DFT results

Mn2TaAl (space group P4/mmm) by r²SCAN -> volume-normalized absorption cross section of a small nanosphere in water (400–700 nm) 13 μm²/μm³, volume-normalized absorption cross section of a small nanosphere in water (700–1350 nm) 5.6 μm²/μm³